Simulation summary

SrNi3O6 [C2/m, No. 12] | r2SCAN+U | ρ 4.90 g/cm^3 | decomposition energy ΔE_d (compound minus competing phases) 20 meV/atom
KInMo2O8 [R-3, No. 148] | r2SCAN | ρ 4.13 g/cm^3 | decomposition energy ΔE_d (compound minus competing phases) 28 meV/atom | crystal binding energy relative to isolated atoms 5.21 eV atom⁻¹
NaBaOs2O6 [P4/mmm, No. 123] | r2SCAN | ρ 8.64 g/cm^3 | decomposition energy ΔE_d (compound minus competing phases) 114 meV/atom | crystal binding energy relative to isolated atoms 5.27 eV atom⁻¹ | D(E_F) 0.23 per eV per atom
AgRhS2 [R-3m, No. 166] | r2SCAN+rVV10 | ρ 5.99 g/cm^3 | decomposition energy ΔE_d (compound minus competing phases) -5 meV/atom | crystal binding energy relative to isolated atoms 4.24 eV atom⁻¹
CrMoO4 [Cmmm] | r2SCAN+U | ρ 5.54 g/cm^3 | decomposition energy ΔE_d (compound minus competing phases) -13 meV/atom
LiRhS2 [P-3m1, No. 164] | r2SCAN | ρ 4.58 g/cm^3 | decomposition energy ΔE_d (compound minus competing phases) -13 meV/atom
LuHTe [Pnma, No. 62] | r2SCAN+rVV10 | ρ 7.63 g/cm^3 | decomposition energy ΔE_d (compound minus competing phases) 101 meV/atom | crystal binding energy relative to isolated atoms 4.27 eV atom⁻¹
EuYAl2O6 [Pmc21, No. 26] | r2SCAN | ρ 6.30 g/cm^3 | decomposition energy ΔE_d (compound minus competing phases) 6 meV/atom | crystal binding energy relative to isolated atoms 6.51 eV atom⁻¹
LaRuP [P4/nmm, No. 129] | r2SCAN | ρ 6.69 g/cm^3 | decomposition energy ΔE_d (compound minus competing phases) 104 meV/atom | crystal binding energy relative to isolated atoms 5.65 eV atom⁻¹ | D(E_F) 0.17 per eV per atom
FeOCl-type TiNI | r2SCAN+rVV10 | ρ 5.02 g/cm^3 | crystal binding energy relative to isolated atoms 5.11 eV atom⁻¹
corundum-type Co2O3 | r2SCAN+U | ρ 6.49 g/cm^3 | decomposition energy ΔE_d (compound minus competing phases) 43 meV/atom; vs experiment: Co2O3 (hexagonal): density 5.18 g/cm³
TlTiB2O5F [Cc, No. 9] | r2SCAN | ρ 4.64 g/cm^3 | crystal binding energy relative to isolated atoms 6.08 eV atom⁻¹
KSb2F7 [C2/m, No. 12] | r2SCAN | ρ 4.17 g/cm^3 | decomposition energy ΔE_d (compound minus competing phases) 57 meV/atom | crystal binding energy relative to isolated atoms 3.81 eV atom⁻¹
NaAlTe2 [I4/mcm, No. 140] | r2SCAN | ρ 4.31 g/cm^3 | decomposition energy ΔE_d (compound minus competing phases) 12 meV/atom | crystal binding energy relative to isolated atoms 3.13 eV atom⁻¹
NaTiTaO5 [C2/c, No. 15] | r2SCAN+U | ρ 5.10 g/cm^3 | decomposition energy ΔE_d (compound minus competing phases) 47 meV/atom
KI [Cmcm, No. 63] | r2SCAN+rVV10 | ρ 3.42 g/cm^3 | decomposition energy ΔE_d (compound minus competing phases) 36 meV/atom | crystal binding energy relative to isolated atoms 2.85 eV atom⁻¹; vs experiment: KI (Fm-3m): density 3.1257 g/cm³, cohesive energy 527 kJ/mol, or 2.73 eV per atom (heats of formation)
SrMn2Ge2 [I4/mmm, No. 139] | r2SCAN | ρ 5.62 g/cm^3 | decomposition energy ΔE_d (compound minus competing phases) -101 meV/atom | crystal binding energy relative to isolated atoms 3.72 eV atom⁻¹ | D(E_F) 0.18 per eV per atom
La3SnN [Pm-3m] | r2SCAN+rVV10 | ρ 6.92 g/cm^3 | crystal binding energy relative to isolated atoms 5.38 eV atom⁻¹ | D(E_F) 0.62 per eV per atom
cuprite-type Pd2O | r2SCAN | ρ 8.48 g/cm^3 | decomposition energy ΔE_d (compound minus competing phases) 141 meV/atom | D(E_F) 0.41 per eV per atom
TlLaSnTe3 [Imm2, No. 44] | r2SCAN+rVV10 | ρ 6.65 g/cm^3 | decomposition energy ΔE_d (compound minus competing phases) 35 meV/atom | crystal binding energy relative to isolated atoms 3.87 eV atom⁻¹
half-Heusler YPdBi [F-43m] | r2SCAN+rVV10 | ρ 9.11 g/cm^3 | decomposition energy ΔE_d (compound minus competing phases) -137 meV/atom | crystal binding energy relative to isolated atoms 4.83 eV atom⁻¹
SnNbS2 [P63/mmc] | rev-vdW-DF2 | ρ 5.46 g/cm^3 | decomposition energy ΔE_d (compound minus competing phases) -34 meV/atom | D(E_F) 0.29 per eV per atom; vs experiment: density 5.51 g/cm³ (X-ray density, X-ray powder diffraction)
fergusonite LuNbO4 [C2/c] | r2SCAN+rVV10 | ρ 7.83 g/cm^3 | decomposition energy ΔE_d (compound minus competing phases) -111 meV/atom | crystal binding energy relative to isolated atoms 7.28 eV atom⁻¹
Li2SnGeS4 [Ama2, No. 40] | r2SCAN+rVV10 | ρ 3.33 g/cm^3 | decomposition energy ΔE_d (compound minus competing phases) 19 meV/atom | crystal binding energy relative to isolated atoms 3.77 eV atom⁻¹